With SG4, we obtain for ordered Sn0.375Ge0.25Si0.375 [#8] a formation energy referenced to the Cm phases of Ge5Si3 and Sn5Si3 of 26.93 meV per atom.